DFT results

monoclinic ordered IrI2.5Br0.5 (Cm) by HSE06 (remark: doubtful: it includes the strain energy of another functional's geometry) => formation energy referenced to the C2/m phases of IrI3 and IrBr3 4.016 meV/atom